First-principles data

Formula, Space group, Case, Theory, Remark, Result
Ga2Al2As3Sb, C2, -3% biaxial strain in the (001) plane, HISS, -, min. optical phonon freq. at Γ (imag. as negative) 82.87 cm-1
Sr4Te3, R-3m, -, r²SCAN+rVV10, -, shear modulus 15.4 GPa; Young's modulus (Y) 39.0 GPa; Poisson's ratio ν 0.27; mass density 4.27 g/cm3; bulk modulus 28.2 GPa; Ranganathan–Ostoja-Starzewski anisotropy index 0.07
TiWMn, I4mm, -, PET-OMat-S (machine-learned potential), -, atomic volume 14 Å³/atom
ZnMnF5, C2/c, -, r²SCAN+U shifted to the HSE06 gap, -, index of refraction for c-polarized light (589 nm) 1.48; index of refraction along b at a wavelength of 589 nm 1.59; n(589 nm) for E ⊥ bc 1.65
MgNi2IrO6, R3, -, PBEsol, -, N(E) within ~0.4 eV of E_F 0.561 states/eV per atom; spin polarisation near the Fermi level 21.26 %; highest spin moment of any atom 0.673 μ_B
RuAsP, Pmn21, -, PET-OMat-S+D3(BJ) (machine-learned potential), -, atomic volume 15 Å³/atom
ScWRh6, P4/mmm, -, r²SCAN, -, V_zz(Sc) 0.07 ×10²¹ V/m²; η_Q(Sc) 0.00; unsigned quadrupole coupling constant (QCC) of Sc 0.357 MHz; frequency of the uppermost Sc NQR line 0.077 MHz; V_zz(W) 0.73 ×10²¹ V/m²; η_Q(W) 0.00
LaCuIn, P-62m, -, r²SCAN, -, ρλ along the worst axis 38.1 ×10⁻¹⁶ Ω m²
Nb4Re, I4/m, -, PBEsol, -, ΔH_f -0.2 eV/atom
Ge3Se2S, C2/m, -, r²SCAN+SOC, "The undoped crystal's own electrons and holes change the coefficient by 10 μV/K or more up to 10¹⁸ per cm³ at 300 K, up to 10¹⁹ at 600 K and up to 10¹⁹ at 900 K, and the second set's often at heavier doping and lower temperature too. Those values hang on the overlap, and on giving electrons and holes the same relaxation time. r2SCAN can close a real gap. HSE06 gives these bands a gap of 0.15 eV", Seebeck coefficient S of the undoped material at 300 K 61 μV K⁻¹; Seebeck coefficient S of the undoped material at 600 K 49 μV K⁻¹; Seebeck coefficient S of the undoped material at 900 K 43 μV K⁻¹
Ag2MgCl6, P2_1/c, -, r²SCAN+rVV10, -, V_zz(Ag) -8.01 ×10²¹ V/m²; η_Q(Ag) 0.11; V_zz(Mg) 1.90 ×10²¹ V/m²; η_Q(Mg) 0.15; unsigned quadrupole coupling constant (QCC) of Mg 9.16 MHz; frequency of the uppermost Mg NQR line 2.74 MHz
KMnF4, P2_1/c, T/K = 300, r²SCAN+U, -, phonon frequency below which 50% of the heat is carried 61 cm-1; phonon frequency below which 90% of the heat is carried 521 cm-1